Calculated properties

Sc2WH6 in #225
functional: r²SCAN
E_above_hull: 78 meV per atom
cohesion energy: 3.79 eV per atom
density ρ: 5.92 g/cm^3
DFT+SOC formation energy: -0.450 eV per atom

Ba2CaIn2As4 in #12, at 300 K
functional: r2SCAN+rVV10
percentage ratio of third-order to harmonic forces under classical thermal sampling: 21
100 × τ_4ph⁻¹/τ_total⁻¹ for heat-carrying modes: 7
coherence contribution to lattice thermal conductivity in percent: 7

Ca2NiIrO6 in #12
functional: r2SCAN+U shifted to the HSE06 gap
computed E_onset − Eg: 0.22 eV
direct absorption edge (α = 10 μm⁻¹): 2.17 eV
optical absorption coefficient for vertical transitions at a wavelength of 589 nm: 5.7 per μm
ideal PCE at 0.5 μm absorber thickness (direct transitions only): 21.3 %

amorphous InSiTe (atomic ratio In:Si:Te = 11:21:68)
functional: r2SCAN+rVV10
remark: a learned potential made the glass; its conductivities tend to be high
Cahill minimum lattice thermal conductivity at room temperature: 0.24 W/m-K
Cahill-Pohl minimum thermal conductivity at high temperature: 0.24 W/m-K
longitudinal wave velocity: 2.25 km/s
shear wave velocity: 1.25 km/s